| crystal | symmetry | method | remark | result |
|---|---|---|---|---|
| Mn<sub>7</sub>As<sub>10</sub>O<sub>18</sub>Br<sub>8</sub> | No. 2 | r2SCAN+U+rVV10 | the magnetic order is undecided | total magnetic moment 5.00 μB per formula unit |
| intermetallic Mn<sub>3</sub>CoNi<sub>4</sub> | No. 12 | r²SCAN | - | total spin moment 7.1 μB per formula unit |
| indium manganese vanadium hydride (InMnVH<sub>6</sub>) | No. 149 | r²SCAN | doubtful: the cell isn't fully relaxed; another spin order may be lower | total magnetic moment 1.00 μB/formula unit |
| lithium lutetium telluride (LiLuTe<sub>2</sub>) | No. 141 | r2SCAN+rVV10 | - | total spin moment 0.00 μB/formula unit |
| cubic Ca2Sn | Fm-3m | r2SCANh | - | total magnetic moment 0.00 μB/formula unit |
| Heusler MnCo<sub>2</sub>Si | No. 225 | r²SCAN | - | total magnetic moment 5.0 μB per formula unit |
| L12 Fe3Pt | Pm-3m | LDA | - | magnetic moment 8.09 μB/formula unit |
| Sc2Ge3 | Immm | r²SCAN | - | total spin moment per formula unit 0.00 μB |